Task: estimate the r²SCAN result for Cs2BaCu2F7 (I4/mmm).
Answer: distance to the convex hull 57 meV atom⁻¹, crystal binding energy relative to isolated atoms 4.16 eV/atom and crystallographic density D_x 5.37 g cm⁻³

Task: estimate the r²SCAN+U result for LiTl2CrF6 (#225).
Answer: distance to the convex hull 0.0 meV atom⁻¹, crystallographic density D_x 6.97 g cm⁻³ and formation energy per atom including spin-orbit coupling -2.635 eV/atom

Q: What does r²SCAN+U give for MnHfSb2O8 (Cmmm)?
A: The distance to the convex hull is 29 meV atom⁻¹, the crystallographic density D_x is 6.94 g cm⁻³ and the formation energy per atom including spin-orbit coupling is -2.281 eV/atom.

Task: estimate the r²SCAN result for Al4GeS7 (#31).
Answer: distance to the convex hull 56 meV atom⁻¹, crystal binding energy relative to isolated atoms 4.27 eV/atom and crystallographic density D_x 2.34 g cm⁻³